Simulation summary

hexagonal BN(0001)/WSi₂(110) interface by r2SCAN+rVV10 (remark: this method missed its lab check) -> static relative permittivity of the film normal to the interface 3.26